Calculated properties

| Compound | Symmetry | Method | Colour CIELAB (L*) | Colour CIELAB (a*) | Colour CIELAB (b*) | Colour CIELAB (C*) |
|---|---|---|---|---|---|---|
| orthorhombic Au7Cu2Pd3 | Fmmm | DFT-r2SCAN | 80 | 1 | 5 | 5 |